First-principles data

4H-carborundum, complex of a silicon antisite on the carbon site and a boron dopant on a carbon site (SiC–BC) / hybrid DFT (HSE06) (remark: shallow levels aren't counted) / upper limit of the stable charge-state range: 1 e / most negative thermodynamically stable charge state: -1 e